First-principles data

| formula | symmetry | case | method | remark | energy measured from that of the P$\bar{3}$m1 ordering with an unlike-pair fraction of 10% [meV atom⁻¹] |
|---|---|---|---|---|---|
| Br1 H1 I1 Lu1 | P$\bar{3}$m1, #164 | P$\bar{3}$m1 atomic arrangement with 25% mixed pairs | vdW-DF | doubtful: it includes the strain energy of another functional's geometry | 0.031 |